Formula; Symmetry; System; Theory; Remark; Result
Ca3Ag2Zn(100) slab; Cmmm; 10.2 Å film; r²SCAN; -; calculated band gap 0.00 eV
ScIn2N3; P3m1; +1% biaxial strain in the (0001) plane; GGA-PBEsol; -; volume 15.2 Å³ per atom
HfNbN2; Pmm2; -; GGA-PBEsol; without LO-TO splitting; highest zone-center phonon 551 cm⁻¹
Sr2Ir3PtSi4; P-4m2; -; r²SCAN; -; "mean Bader basin volume (Sr) 16.2 Å³; mean Bader basin volume (Ir) 24.5 Å³; mean Bader basin volume (Pt) 22.1 Å³; mean Bader basin volume (Si) 12.3 Å³"